Calculated properties

With r²SCAN, we obtain for TiV2Ir (space group F-43m) a C_abs/V of a small sphere in water (400–700 nm) of 9.8 μm²/μm³ and a C_abs/V of a small sphere in water (700–1350 nm) of 3.6 μm²/μm³.
With r²SCAN, we obtain for ScCu2Ga3 (space group Immm) a C_abs/V of a small sphere in water (400–700 nm) of 12 μm²/μm³ and a C_abs/V of a small sphere in water (700–1350 nm) of 3.7 μm²/μm³.